Crystal & Space group & Method & Rigidity modulus [GPa] & Young's modulus [GPa] & Poisson's ratio σ & Calculated density [g/cm3] & Bulk modulus [GPa] & Universal elastic anisotropy index \\
\hline
C$_{13}$H$_{14}$Cl$_{2}$SiZr & P$\bar{1}$ & r2SCAN+rVV10 & 7.5 & 18.9 & 0.25 & 1.80 & 12.1 & 1.0 \\